DFT results

rhombohedral aluminium carbide [R-3m], sheared by +5.4% between the [0001] and [11-20] axes | r²SCAN+D3(BJ)-ATM | mean electronic dielectric constant ε_∞: 7.293 | isotropically averaged refractive index n(λ → ∞): 2.701; vs expt.: unstrained Al4C3 (R-3m): refractive index = 2.7 (at 589 nm, single value)
Cs2TeCl4I2 [I4/mmm] | r2SCAN meta-GGA | mean electronic dielectric constant ε_∞: 3.785 | isotropically averaged refractive index n(λ → ∞): 1.946
BaSrNF [R3m] | EV93 | mean electronic dielectric constant ε_∞: 4.729 | isotropically averaged refractive index n(λ → ∞): 2.175 | refractive index difference n_e − n_o: -0.363
CaGa2As2O7 [R32] | DFT (PBEsol) | mean electronic dielectric constant ε_∞: 3.424 | isotropically averaged refractive index n(λ → ∞): 1.850 | refractive index difference n_e − n_o: -0.122